Within DFT-HSE06, a neutral La-site vacancy in La2NbIr4Ge3 (lanthanum niobium iridium germanide) in P-4m2 (30-atom cell) is found to have a density of states within about 0.4 eV of the Fermi energy of 0.467 states/eV per atom. Cs2LiCl3 (cesium lithium chloride) in C2/c was studied in r2SCAN+rVV10, where its E(VB) − E(VB−1) equals 0.00 eV. EuI3O9 in P2_1/c was studied in DFT-HSE06, where its calculated direct band gap equals 2.68 eV. Within DFT-r2SCAN, a K2Mg2Si2O7(10-10) slab in P-31m (KMg termination above 2 O, from the bulk band edges) is found to have a surface electron affinity χ of -1.6 eV. CaLa3Sn12 intermetallic in P4/mmm was studied in DFT-r2SCAN, where its cell volume per atom equals 27 Å3/atom. AuBe5-type ZrCu5 was studied in DFT-r2SCAN, where its cell volume per atom equals 13 Å3/atom. KCaGeCl5 in C2/c was studied in DFT-r2SCAN, where its r2SCAN E_g w/o SOC equals 4.01 eV. Within DFT-r2SCAN, Sc2Hf3NbN6 in C2/m is found to have a Fermi-level DOS including spin-orbit effects of 0.24 per eV per atom and a cohesive energy with SOC of 7.03 eV per atom. Ce2N2H in P-3m1 was studied in DFT-r2SCAN, where its Ce 5d PDOS at E_F (states/eV/Ce atom) equals 0.091, its Ce 4f PDOS at E_F (states/eV/Ce atom) equals 2.58, its N 2p PDOS at E_F (states/eV/N atom) equals 0.017 and its H 1s PDOS at E_F (states/eV/H atom) equals 0.002. Within DFT-r2SCAN, MgGa2SnO6 (magnesium gallium tin oxide) in R3 is found to have an electronic contribution to the dielectric constant of 3.85, an ionic dielectric constant ε_ion of 8.73, a refraction index of 1.96, a birefringence of 0.033, a reflectance in the transparent region below the gap of 0.106 and an electronic contribution to the polarizability of 12.1 Å³ per formula unit. C on O's site in amorphous LaAlO3 was studied in DFT-HSE06 (remark: this method missed its lab check; a learned potential made the glass), where its standard deviation over sites of the vertical charge transition level above the VBM, charge -2 to -1 equals 0.16 eV. Within DFT-PBEsol, CsRbBr2 in P4/mmm is found to have a cell volume per atom of 36 Å3/atom. CsRbLi2BrCl3 in Cm was studied in DFT-HSE06, where its cell volume per atom equals 30 Å3/atom. Within DFT-r2SCAN, CsRhNp2S4 in Cmcm is found to have a net spin moment of 0.9 μB per atom. BiPtTe (bismuth platinum telluride) in P3m1 was studied in r2SCAN+rVV10, where its unscreened free-electron (Drude) plasma energy equals 5.89 eV, its lowest bare plasma energy over all polarisations equals 4.69 eV, its lowest plasmon energy equals 17.79 eV, its total solar absorptance of an opaque surface equals 37 %, its light transmittance τ_v of a 10 nm layer equals 16 % and its width of the photon-energy range with hyperbolic dispersion equals 0.00 eV. Within DFT-r2SCAN, Sc2AgSn3 intermetallic in C2/c is found to have an interband contribution to ε_2 at 0.5 eV of 66, an interband contribution to ε_2 at 0.75 eV of 49, an interband contribution to ε_2 at 1 eV of 46, an interband contribution to ε_2 at 1.25 eV of 42, an interband contribution to ε_2 at 1.5 eV of 37 and an interband contribution to ε_2 at 2 eV of 26. LiCu3MnSe4 in P-43m was studied in DFT-r2SCAN, where its D(E_F) equals 0.41 per eV per atom. Within DFT-r2SCAN, Fe4Rh3 in I4/mmm is found to have a saturation magnetisation μ_0M_s of 1.93 T and a spin polarization at the Fermi level of -52 %. Within MS2, Rb2SrCdAs2 (rubidium strontium cadmium arsenide) in P-4m2 is found to have a calculated bandgap of 0.8 eV. a C14 NbMn2(10-11) slab (2 Mn termination above Mn and, on the other side, Nb termination above NbMn) was studied in DFT-r2SCAN, where its mean surface excess energy per unit area equals 2.39 J/m² and its half the trace of the mean surface stress tensor (tensile positive) equals 0.7 N/m. Within r2SCAN+rVV10 with HSE06 band edges, a film of hexagonal cadmium selenide (11-20) on yttrium tantalate (010) is found to have a valence band lineup (CdSe measured from YTaO4) of 2.71 eV and a conduction band lineup (CdSe measured from YTaO4) of -1.46 eV. Experimentally, unstrained BN (hexagonal, P63/mmc) has a band gap of 6.0 eV (direct). hexagonal boron nitride (-4.5% biaxial strain in the (0001) plane) was studied in GFN1-xTB (tight binding), where its calculated bandgap equals 3.8 eV. LaRhAl4 intermetallic in Pmma was studied in DFT-r2SCAN, where its K_0 equals 94 GPa. Within DFT-HSE06, KTl2TcBr8 (potassium thallium technetium bromide) in P2/m is found to have a calculated bandgap of 0.0 eV. Within DFT-HSE06, Re3Ga intermetallic in Fm-3m (on the lattice of Mn3Ga) (remark: without LO-TO splitting) is found to have a highest phonon wavenumber at q = 0 (without LO–TO splitting) of 158 1/cm. C12H18Cl4N2OZn in P-1 was studied in r2SCAN+rVV10, where its average QTAIM atomic volume of N equals 13.2 Å^3, its average QTAIM atomic volume of H equals 4.7 Å^3, its average QTAIM atomic volume of Zn equals 12.3 Å^3, its average QTAIM atomic volume of C equals 11.2 Å^3, its average QTAIM atomic volume of O equals 19.1 Å^3 and its average QTAIM atomic volume of Cl equals 32.4 Å^3. Within HSE06 + SOC, electrons in KAlF4 in P4/mmm is found to have a thermopower at 300 K for a doping level of 1e+18 cm⁻³ of -416 μV K⁻¹, a thermopower at 300 K for a doping level of 1e+19 cm⁻³ of -224 μV K⁻¹ and a thermopower at 300 K for a doping level of 1e+20 cm⁻³ of -75 μV K⁻¹. Within r2SCAN+rVV10, NiRhBi6 intermetallic in C2/m is found to have an E_form of -0.1 eV per atom. Within r2SCAN+rVV10, a random substitutional alloy of Ti0.267Hg0.733Se in F-43m (remark: The cell didn't keep the structure that is given, since its atoms moved up to 1.5 Å from their sites, so its values are those of a distorted form) is found to have an average Hg–Se bond length of 2.73 Å and an average Ti–Se bond length of 2.52 Å. Within DFT-HSE06, a lithium niobite(01-111) slab in R3m (O termination above Nb, from the bulk band edges) is found to have a surface electron affinity χ of 1.1 eV. Sc2MgCo intermetallic in P4/mmm was studied in DFT-r2SCAN, where its K_0 equals 65 GPa. Within DFT-r2SCAN, PtSiP in Pbca is found to have a cohesive energy with SOC of 5.00 eV per atom.